DFT (r2SCAN) predicts that Ag₂Al₃ (#2) has an ε1 at 633 nm of -26 and an imaginary relative permittivity (2nk) at 633 nm of 20. DFT (r2SCAN) predicts that Pd₄Ag₄Au (#139) has an avg. Bader charge (Pd) of -0.10 e, an avg. Bader charge (Ag) of 0.16 e and an avg. Bader charge (Au) of -0.25 e. r²SCAN+rVV10 with HSE06 band edges predicts that Cu(111) deposited on rock salt-type ScN(001) has an n-type Schottky barrier of -0.20 eV. r²SCAN + spin-orbit coupling gives holes in BiInF6 (R-3) a maximum S²σ/τ at 300 K of 22 ×10¹⁰ W/(m K² s), a maximum S²σ/τ at 600 K of 37 ×10¹⁰ W/(m K² s) and a maximum S²σ/τ at 900 K of 42 ×10¹⁰ W/(m K² s). r²SCAN with HSE06 band edges predicts that Si on P's site in α-ZnP2 (P43212) (site 8b at 0.18 0.7 0.44) (remark: further charges may be stable) has a spectral width of the emission at T = 300 K (e⁻ capture, initial q = 0) of 0.22 eV. r²SCAN+U gives ZnMnIn₂F₆ (#225) a magnetic moment of 0.0 μB per atom. DFT (r2SCAN) predicts that Fe₃NiP₂ (#26) has a volume scaling exponent of the magnetic moment of 0.63 and a K of 212 GPa. hybrid DFT (HSE06) gives ZrPdGe (#187) an enthalpy of formation of -1.0 eV per atom.